{"compound": "Ca₃WO₆", "space_group": "R-3, no. 148", "system": "F_O, Wyckoff position 18f (0.03, 0.19, 0.4), at the chemical potential limit most favorable to the defect", "method": "r2SCAN with HSE06 band edges", "remark": "further charges may be stable", "formation energy with the Fermi level at midgap [eV]": -0.55}
{"compound": "Sr₂ZnWO₆", "space_group": "P2₁/c, no. 14", "system": "Li_Sr, defect formation energy minimized over growth conditions", "method": "r2SCAN with HSE06 band edges", "remark": "The perfect crystal gains by a distortion that a defect or a carrier set off in another calculation, so it is probably unstable at 0 K, and these numbers are for the undistorted form", "formation energy with the Fermi level at midgap [eV]": 1.13}
{"compound": "Al₇BN₈", "space_group": "Cm, no. 8", "system": "La_Al, Wyckoff site 4b, x = 0.34, y = 0.24, z = 0.17, growth conditions minimizing the defect formation energy", "method": "r2SCAN with HSE06 band edges", "remark": "further charges may be stable", "formation energy with the Fermi level at midgap [eV]": 3.35}
{"compound": "orthorhombic Cu₂CdGeSe₄", "system": "Sb_Ge, defect formation energy minimized over growth conditions", "method": "r2SCAN with HSE06 band edges", "formation energy with the Fermi level at midgap [eV]": 1.02}
{"compound": "B₄C", "space_group": "Cm, no. 8", "system": "V_C, Wyckoff position 2a at (0.2, 0, 0.99), chemical potentials most favourable to the defect", "method": "r2SCAN with HSE06 band edges", "formation energy with the Fermi level at midgap [eV]": 0.71}
{"compound": "MgCdSe₂", "space_group": "P3m1, no. 156", "system": "V_Mg, defect formation energy minimized over growth conditions", "method": "r2SCAN+rVV10 with HSE06 band edges", "formation energy with the Fermi level at midgap [eV]": 1.74}
{"compound": "AgCdInS3", "space_group": "Cm", "system": "Mg on In's site, in the growth that favours it most", "method": "r2SCAN+rVV10 with HSE06 band edges", "remark": "further charges may be stable", "formation energy with the Fermi level at midgap [eV]": 0.43}
{"compound": "BiSe₂", "space_group": "C2/m, no. 12", "system": "F_Se, 4i site, fractional coordinates 0.31, 0, 0.38, growth regime where this defect forms most readily", "method": "r2SCAN+rVV10 with HSE06 band edges", "formation energy with the Fermi level at midgap [eV]": 0.58}
{"compound": "ScTaO₄", "space_group": "Pnc2, no. 30", "system": "Oᵢ, defect formation energy minimized over growth conditions", "method": "r2SCAN with HSE06 band edges", "remark": "further charges may be stable", "formation energy with the Fermi level at midgap [eV]": 2.77}
{"compound": "Sr4Se3S", "space_group": "P4/mmm", "system": "interstitial Sr, in the growth that favours it most", "method": "r2SCAN+rVV10 with HSE06 band edges", "remark": "further charges may be stable", "formation energy with the Fermi level at midgap [eV]": 1.86}
{"compound": "Cu₂Al₂TeS₃", "space_group": "C2, no. 5", "system": "S_Te, defect formation energy minimized over growth conditions", "method": "r2SCAN with HSE06 band edges", "remark": "Its formation energy is below zero at every Fermi level, so either the crystal takes up this defect in bulk, or a competing phase that would limit it isn't listed", "formation energy with the Fermi level at midgap [eV]": -0.15}
{"compound": "SrHfO3", "space_group": "Pnma", "system": "Sr vacancy, in the growth that favours it most", "method": "r2SCAN with HSE06 band edges", "formation energy with the Fermi level at midgap [eV]": -0.04}
{"compound": "Li₂CaGeO₄", "space_group": "I-42m, no. 121", "system": "Ni_Li, defect formation energy minimized over growth conditions", "method": "r2SCAN with HSE06 band edges", "formation energy with the Fermi level at midgap [eV]": 0.78}
{"compound": "CrVO4-type InPO₄", "system": "F_O, Wyckoff position 8f (0, 0.25, 0.06), at the chemical potential limit most favorable to the defect", "method": "r2SCAN with HSE06 band edges", "remark": "further charges may be stable", "formation energy with the Fermi level at midgap [eV]": -0.26}
{"compound": "AgCuInGaTe4", "space_group": "I-4", "system": "Ga vacancy, in the growth that favours it most", "method": "r2SCAN+rVV10 with HSE06 band edges", "remark": "further charges may be stable", "formation energy with the Fermi level at midgap [eV]": 1.31}
{"compound": "Mg₂SnS₄", "space_group": "Pnma, no. 62", "system": "Sn_Mg, Wyckoff position 4a at (0, 0, 0), chemical potentials most favourable to the defect", "method": "r2SCAN with HSE06 band edges", "remark": "further charges may be stable", "formation energy with the Fermi level at midgap [eV]": 0.79}